Calculated properties

We ran PBE on CrNaSSe [R3m, No. 160] and found that its magnetic moment per formula unit is 3.0 μB.